First-principles data

With PBEsol, we obtain for Zr3CoRuSn3 (P-62c, hexagonal) a conventional cell volume of 305.7 Å³, a number of atoms in the cell of 16 and a volume per atom of 19.10 Å³.
With r2SCAN+D3(BJ)-ATM, we obtain for Na2PdO3 (C2/m, monoclinic) a conventional cell volume of 261.6 Å³, a number of formula units Z of 4 and a volume per atom of 10.90 Å³.
Calculations on HfTi3O8 (Cmmm, orthorhombic) with GFN1-xTB (tight binding) yield a conventional cell volume of 232.5 Å³, a number of formula units Z of 2 and a volume per atom of 9.686 Å³.
With PET-OMAD-S (machine-learned potential), we obtain for Al3GaPSb3 (Amm2, orthorhombic) a conventional cell volume (16 atoms) of 426.9 Å³ and a volume per atom of 26.68 Å³.
With r2SCAN, we obtain for Cs2MoOF5 (I4mm) a conventional cell volume of 378.0 Å³ and a number of atoms in the cell of 18.
Calculations on Sc4Hf4Bi3As (I4mm, tetragonal) with PBEsol yield a conventional cell volume (24 atoms) of 535.7 Å³.
With PBEsol, we obtain for Hf2Pt2Co2ZnGa (P-4m2) a conventional cell volume (Z = 1) of 118.0 Å³.
Calculations on ScPdCoGa (F-43m, cubic) with PBEsol (remark: not the ground state) yield a conventional cell volume of 228.3 Å³ and a number of atoms in the cell of 16.
With PET-OMat-S (machine-learned potential), we obtain for Hf3VO8 (Amm2, orthorhombic) a conventional cell volume of 261.9 Å³, a number of formula units Z of 2 and a volume per atom of 10.91 Å³.
With r2SCAN, we obtain for Sr2CdZn4Sn3 (P-4m2, tetragonal) a conventional cell volume of 237.2 Å³ and a number of atoms in the cell of 10.
With r2SCAN+U, we obtain for Fe2Mo2O9 (Cmc21, orthorhombic) a conventional cell volume of 751.9 Å³ and a number of atoms in the cell of 52.
Calculations on MgScVS4 (P4122) with r2SCAN+rVV10 yield a conventional cell volume (28 atoms) of 565.9 Å³.
With r2SCAN, we obtain for BaLa2(Te3O8)(TeO3)2 (C2/c) a conventional cell volume (88 atoms) of 1469 Å³.
With r2SCAN+U, we obtain for LiNi12IrO14 (R-3, rhombohedral) a conventional cell volume (hexagonal axes) of 775.3 Å³, a number of formula units Z of 3 and a volume per atom of 9.230 Å³.
Calculations on rock-salt ZrC (Fm-3m) with PBEsol yield a conventional cell volume of 101.4 Å³ and a number of atoms in the cell of 8.
Calculations on BC8 Sn with PET-OMAD-S (machine-learned potential) yield a conventional cell volume (16 atoms) of 501.0 Å³.
With PBEsol+U, we obtain for Ti3N (R-3c, rhombohedral) a conventional cell volume (hexagonal axes, 24 atoms) of 343.8 Å³.
With r2SCAN, we obtain for K2NaLiAg4I8 (P222) a conventional cell volume of 595.7 Å³, a number of atoms in the cell of 16 and a volume per atom of 37.23 Å³.
With optB86b-vdW, we obtain for MoAl5 (P6322) a conventional cell volume of 184.1 Å³ and a number of formula units Z of 2.
With r2SCAN, we obtain for Zr2C (R-3m, rhombohedral) a conventional cell volume (hexagonal axes) of 156.1 Å³, a number of atoms in the cell of 9 and a volume per atom of 17.34 Å³.
Calculations on HfTaSe3Te (P3m1, trigonal) with rVV10 yield a conventional cell volume of 153.2 Å³ and a number of formula units Z of 1.
With HSE06+D3(BJ), we obtain for HfTi2S6 (P-31m, trigonal) a conventional cell volume (9 atoms) of 171.3 Å³.
Calculations on Li2CoSnO4 (P2/m, monoclinic) with r2SCAN+U yield a conventional cell volume (Z = 1) of 79.44 Å³.
Calculations on Y2ScZn (P4mm, tetragonal) with r2SCAN yield a conventional cell volume of 104.0 Å³ and a number of formula units Z of 1.